Simulation summary

Li2Nb3O3 (space group Cm)
functional: r²SCAN
formation enthalpy: -1.93 eV atom⁻¹

MoZn13 (space group C2/m)
functional: r²SCAN
formation enthalpy: 0.00 eV atom⁻¹